DFT results

r²SCAN gives HfGeTe3 (Pnma) a volume of the conventional unit cell of 669.6 Å³ and a number of formula units Z of 4.

GGA-PBE gives Al3GaN4 (P-43m, no. 215) a volume of the conventional unit cell of 87.45 Å³ and a number of formula units Z of 1.

GGA-PBEsol gives Ba2Au2AsSb (P-6m2) a volume of the conventional unit cell of 170.5 Å³ and a number of formula units Z of 1.

SevenNet-l3i5+D3(BJ) (machine-learned potential) gives O11Sc2Si4 (P-1, no. 2) a volume of the conventional unit cell of 248.2 Å³, a number of formula units Z of 1 and a volume per atom of 14.60 Å³.

GGA-PBEsol predicts that AgNi (R-3m, no. 166) has a volume of the conventional unit cell (hexagonal axes, Z = 3) of 81.31 Å³.

r2SCAN+U gives Cu4Na8O16SnTi3 (P-1, no. 2) a volume of the conventional unit cell (32 atoms) of 345.9 Å³.

r²SCAN gives RbSc2B2O2 (P-6m2) a volume of the conventional unit cell (Z = 1) of 88.13 Å³.

GGA-PBE gives C2VZr (R-3m, no. 166) a volume of the conventional unit cell (hexagonal axes, Z = 3) of 131.3 Å³.

r²SCAN gives MgO4Ru (I4_1/a, no. 88) a volume of the conventional unit cell of 254.1 Å³ and a number of atoms in the cell of 24.

PBE0-1/3 predicts that Ag2Se2SnTe (Cmc2_1, no. 36) has a volume of the conventional unit cell of 712.4 Å³ and a number of formula units Z of 4.

r²SCAN gives Au2TlP2 (Cmcm) a volume of the conventional unit cell (20 atoms) of 425.2 Å³.

GGA-PBEsol gives V4InZnC2 (P-6m2) a volume of the conventional unit cell (8 atoms) of 98.34 Å³.